Calculated properties

At the r2SCAN level, orthorhombic Au1 Pt2 Sc5 (Pbam) shows a states at the Fermi level per eV per atom of its element (Sc 3d) of 1.12, a states at the Fermi level per eV per atom of its element (Pt 5d) of 0.23 and a states at the Fermi level per eV per atom of its element (Au 5d) of 0.063.
According to HSE06, tetragonal Mn2 N6 Y3 (I4/mmm) has a calculated band gap of 0.00 eV.
According to r2SCAN+SOC, hole transport in triclinic Bi1 F5 Ge1 (P1) (remark: The holes are so heavy that they may hop rather than move in bands, which the calculation assumes) has a Seebeck coefficient at 900 K (doping 1e+18 per cm³) of 811 μV/K, a Seebeck coefficient at 900 K (doping 1e+19 per cm³) of 613 μV/K, a Seebeck coefficient at 900 K (doping 1e+20 per cm³) of 414 μV/K and a Seebeck coefficient at 900 K (doping 1e+21 per cm³) of 216 μV/K.
At the r2SCAN+rVV10 level, orthorhombic As1 Ba2 Cu1 P1 (Pmmn) shows a plasma frequency of 2.31 eV, a rms Fermi velocity of 4.30 ×10⁵ m/s, a resistivity times mean free path of 41.6 ×10⁻¹⁶ Ω m², a lowest plasma frequency of 0.97 eV, a highest plasma frequency of 3.59 eV and a resistivity times mean free path along best axis of 18.4 ×10⁻¹⁶ Ω m².
At the rVV10 level, monoclinic C6H14O5 (C2) (P = 3 GPa) (remark: doubtful) shows a mean electron mass of 3.29 m_e.
According to r2SCAN+U, tetragonal Cr1 Fe2 Li1 O8 Rh2 (P43212) has a density of 5.73 g/cm³ and an energy above competing phases of 8 meV/atom.
At the r2SCAN+rVV10 level, rhombohedral Ce3 In1 Rb4 S8 (R-3m) shows a site moments (Ce) of 0.96 μB.
According to r2SCAN+rVV10, orthorhombic As1 Se1 Si1 (Pnna) has a calculated least direct gap slope with log volume of -0.24 eV and a hydrostatic bulk modulus of 23.4 GPa.
According to r2SCAN+rVV10, tetragonal Ba1 Bi4 Cl2 O6 (I4/mmm) has an elastic constant (C11) of 124 GPa, an elastic constant (C12) of 75.5 GPa, an elastic constant (C13) of 26.2 GPa, an elastic constant (C33) of 53.3 GPa, an elastic constant (C44) of 22.3 GPa and an elastic constant (C66) of 63.8 GPa.
According to r2SCAN+U, a chemically disordered alloy of V0.75Rh0.25O2 (Pmma) (remark: The cell didn't keep the structure that is given, since the atoms of one kind of site moved 0.17 Å together, so its values are those of a distorted form) has a mean lengths of the given structures bonds (V–O) of 1.93 Å and a mean lengths of the given structures bonds (Rh–O) of 1.98 Å.
At the r2SCAN level, cubic B12 Hf1 (Fm-3m) shows a mean interband ε2 from 800 to 2500 nm of 8.4.
At the r2SCAN level, a (11-1)-oriented surface of monoclinic Ca1 Fe1 Nb1 O6 Sr1 (C2/c) (remark: may be polar) shows a surface energy of 1.23 J/m2.
At the r2SCAN level, a (10-11)-oriented surface of rhombohedral Mg3 O1 Sc6 (R-3m) (terminated by half a plane of O over ScMg2) shows an outer atoms move out from slab middle (O) of -0.60 Å.
According to r2SCAN, Bi2ZnB2O7 (Pba2) has an elastic constant (C11) of 174 GPa, an elastic constant (C12) of 66.0 GPa, an elastic constant (C13) of 72.8 GPa, an elastic constant (C22) of 134 GPa, an elastic constant (C23) of 88.6 GPa and an elastic constant (C33) of 180 GPa.
At the r2SCAN level, tetragonal Pt12 Sn3 Zn1 (P4/mmm) shows a shear modulus of 73.9 GPa, a Young's modulus of 200 GPa, a Poisson ratio of 0.35, a density of 18 g/cm³, a hydrostatic bulk modulus of 225 GPa and a universal anisotropy index of 0.08.
At the r2SCAN+SOC level, FeB-type HfSi (Pnma) (remark: The undoped crystal's own electrons and holes change the coefficient by 10 μV/K or more up to 10²¹ per cm³ at 300 K, up to 10²¹ at 600 K and up to 10²¹ at 900 K, and the second set's often at heavier doping and lower temperature too. Those values, of which some even have their sign reversed, hang on the overlap, and on giving electrons and holes the same relaxation time. HSE06 gives these bands no gap) shows a undoped Seebeck coefficient (c, 300 K) of -23 μV/K, a undoped Seebeck coefficient (c, 600 K) of -40 μV/K and a undoped Seebeck coefficient (c, 900 K) of -49 μV/K.
At the r2SCAN+rVV10 level, orthorhombic Cu1 Rb2 S4 Ta1 (Fddd) shows an elastic constant (C44) of 5.5 GPa, an elastic constant (C55) of 5.2 GPa and an elastic constant (C66) of 17.2 GPa.
According to r2SCAN+rVV10 with HSE06 band edges, fluorine on the selenium site in rhombohedral Cd1 Se2 Zn1 (R3m) (Wyckoff position 3a (0, 0, 0.62)) has an emission width at 300 K (hole capture at charge -1) of 0.38 eV.
At the r2SCAN level, tetragonal Fe6 Ir1 Rh1 (P4/mmm) shows a log moment slope with log volume of 0.37 and a hydrostatic bulk modulus of 211 GPa.
At the PBEsol+DMFT level, tetragonal Ge1 Ni2 Si3 W2 (P4mm) (+3% [100]/[001] shear strain) shows a largest lasting moment of a d shell in the paramagnet of 0.064 μB, a largest instantaneous moment of a d shell of 0.972 μB and a mass enhancement of the quasiparticles of 1.057.
According to r2SCAN+rVV10, La6Co2N (C2/m) has a net moment of 0.04 μB/atom.
At the r2SCAN level, HfS2 (P21/m) (at 300 K) shows a frequency below which heat is carried (50%) of 58 cm-1 and a frequency below which heat is carried (90%) of 112 cm-1.
At the r2SCAN level, tetragonal Cu1 F6 Pd1 Rb2 (I4/mmm) shows a volume of 14.8 Å³/atom.
According to PBEsol, tetragonal Co1 Ti2 (I4/mcm) has a lowest optical phonon at the zone centre (negative if imaginary) of 124.9 cm⁻¹.
At the HSE06 level, Ce on Si's site in amorphous SiO2 (remark: this method missed its lab check; a learned potential made the glass; HSE06 spreads holes too much in silica) shows a standard deviation over sites of the vertical level above valence band (charge +1 to 0) of 0.42 eV, a standard deviation over sites of the vertical level above valence band (charge 0 to -1) of 0.17 eV and a standard deviation over sites of the vertical level above valence band (charge -1 to 0) of 0.19 eV.
According to PBEsol, Be3Zn3Se5Te (P3m1) has an elastic constant C13 of 35.55 GPa, an elastic constant C33 of 150.2 GPa, an elastic constant C44 of 27.13 GPa, a Poisson's ratio (Hill average) of 0.283, a longitudinal speed of sound in a polycrystal of 4.709 km/s and a transverse speed of sound in a polycrystal of 2.589 km/s.
According to r2SCAN, orthorhombic As4 La1 Na1 Ru4 (Cmmm) has a bulk modulus of 85 GPa.
At the PBEsol level, tetragonal Co1 Cu1 Hf2 (P4/mmm) shows a net moment of 0.07 μB/atom.
According to HSE06, a defect pair of sulfur on the phosphorus site and sulfur on the phosphorus site in zinc blende GaP has a binding energy (positive if they attract) (Fermi level at the valence band's top) of -0.33 eV and a binding energy (positive if they attract) (Fermi level at mid-gap) of -0.33 eV.
At the r2SCAN+U+rVV10 level, RbCu2HfCl8 (P-1) shows a quadrupole coupling size (Cu) of 35.5 MHz, a highest NQR line (Cu) of 18.3 MHz, a field gradient Vzz (Hf) of -18.4 ×10²¹ V/m², a field gradient's asymmetry (Hf) of 0.23, a quadrupole coupling size (Hf) of 1498 MHz and a highest NQR line (Hf) of 319 MHz.
At the r2SCAN+rVV10 level, monoclinic C7H5Cl2NO (Cc) shows a hole mass (along b) of 4.1 m_e, a hole mass (at 4° from c) of 6.2 m_e and a hole mass (at 4° from the normal to the bc plane) of 16 m_e.
According to r2SCAN, Fe4CoRhSi2 (P-4m2) has a nearest neighbours (Fe–Co) of 2.41 Å, a nearest neighbours (Fe–Fe) of 2.41 Å, a nearest neighbours (Fe–Si) of 2.43 Å and a nearest neighbours (Rh–Si) of 2.48 Å.